Formula	Space group	Case	Method	Peak directionally averaged thermoelectric power factor for holes, predicted by a model fit to full matrix elements [μW/(cm K²)]
Ge3Si	P-4m2	-	a model fitted to full electron-phonon transport (PBEsol, on bands fitted to HSE06's, with spin-orbit coupling)	47
BeCd3Se4	No. 121	carriers: holes	a model fitted to full electron-phonon transport (PBEsol, on bands fitted to HSE06's, with spin-orbit coupling)	7.2
BeCd4Te5	No. 82	-	a model fitted to full electron-phonon transport (PBEsol, on bands fitted to HSE06's, with spin-orbit coupling)	14